Computed values

[r2SCAN+D4 with independent particles and HSE06's gap, where absorption reaches 1 per μm] rhombohedral YSb3Te6 (R3m, no. 160): photon energy at which absorption reaches 1 per μm = 0.82 eV
[r2SCAN with independent particles and HSE06's gap, where absorption reaches 1 per μm] tetragonal TcLaO5 (I41/amd, no. 141) (remark: by direct transitions alone, 0.11 eV above the indirect gap): photon energy at which absorption reaches 1 per μm = 3.22 eV